Au2CdZn [P4/mmm] by DFT-HSE06 -> ΔHf -0.24 eV per atom
Co₄SrB₄ [P4₂/n] by DFT-r2SCAN -> average Sr Bader charge 1.34 e, average Co Bader charge 0.05 e, average B Bader charge -0.38 e
Li4RuIrO6 [C2] by DFT-r2SCAN -> effective mass of holes in the a direction 2.3 m_e, hole eff. mass (b direction) 2.8 m_e
Sn₂B₂O₅ [P1] by DFT-r2SCAN -> refractive index n for polarisation along θ = 78° from z, φ = −163° from x 2.044, refractive index n for polarisation along θ = 46° from z, φ = 96° from x 2.071, refractive index n for polarisation along θ = 46° from z, φ = −61° from x 2.097